Computed values

DFT (r2SCAN) gives TaCu2AgS4 (space group I-42m, #121) a gap slope with pressure of -10.1 meV/GPa, a calculated gap slope with log volume of 0.76 eV, a calculated least direct gap slope with log volume of 0.07 eV and a hydrostatic bulk modulus of 75.5 GPa.

r2SCAN+U gives NiBa2F6 (space group I4/mmm, #139) a gap slope with pressure of -7.6 meV/GPa, a calculated gap slope with log volume of 0.52 eV, a calculated least direct gap slope with log volume of 0.30 eV, a log moment slope with log volume of 0.02 and a hydrostatic bulk modulus of 68.2 GPa.

DFT (r2SCAN) gives Li3VO4 (space group Pmn21) a gap slope with pressure of 13.6 meV/GPa, a calculated gap slope with log volume of -0.94 eV, a calculated least direct gap slope with log volume of -0.63 eV and a hydrostatic bulk modulus of 69.3 GPa.

DFT (r2SCAN) predicts that Mg2GaCrN4 (space group Pmn21) has a gap slope with pressure of 1.7 meV/GPa, a calculated gap slope with log volume of -0.26 eV, a calculated least direct gap slope with log volume of -0.32 eV, a log moment slope with log volume of 0.55 and a hydrostatic bulk modulus of 156 GPa.

DFT (r2SCAN) predicts that Bi2SrF8 (space group C2/m, #12) has a gap slope with pressure of 4.1 meV/GPa, a calculated gap slope with log volume of -0.32 eV, a calculated least direct gap slope with log volume of -0.91 eV and a hydrostatic bulk modulus of 77.2 GPa.

DFT (r2SCAN) gives Fe2KSe3 (space group Cmcm, #63) a gap slope with pressure of -69.2 meV/GPa, a calculated gap slope with log volume of 1.27 eV, a calculated least direct gap slope with log volume of 1.23 eV, a log moment slope with log volume of 0.19 and a hydrostatic bulk modulus of 18.3 GPa.

DFT (r2SCAN) gives kesterite copper magnesium tin selenide a gap slope with pressure of 41.8 meV/GPa, a calculated gap slope with log volume of -2.48 eV, a calculated least direct gap slope with log volume of -2.48 eV and a hydrostatic bulk modulus of 59.3 GPa.

DFT (r2SCAN) predicts that ordered Ba0.5Ca0.5ZrO3 (space group Cmmm, #65) has a gap slope with pressure of 8.1 meV/GPa, a calculated gap slope with log volume of -1.26 eV, a calculated least direct gap slope with log volume of 0.04 eV and a hydrostatic bulk modulus of 155 GPa.

DFT (r2SCAN) predicts that scandium orthoniobate (space group Pnc2, #30) has a gap slope with pressure of -2.3 meV/GPa, a calculated gap slope with log volume of 0.38 eV, a calculated least direct gap slope with log volume of 0.17 eV and a hydrostatic bulk modulus of 164 GPa.

r2SCAN+rVV10 predicts that Cs2As3 (space group Fmmm) has a gap slope with pressure of -5.3 meV/GPa, a calculated gap slope with log volume of 0.08 eV, a calculated least direct gap slope with log volume of 0.07 eV and a hydrostatic bulk modulus of 14.5 GPa.

DFT (r2SCAN) gives yttrium thiophosphate (space group I4_1/acd, #142) a gap slope with pressure of 30.4 meV/GPa, a calculated gap slope with log volume of -1.34 eV, a calculated least direct gap slope with log volume of -1.47 eV and a hydrostatic bulk modulus of 44.2 GPa.

DFT (r2SCAN) gives Ag2NbO2(PO4) (space group C2/m) a gap slope with pressure of 42.6 meV/GPa, a calculated gap slope with log volume of -1.94 eV and a hydrostatic bulk modulus of 45.5 GPa.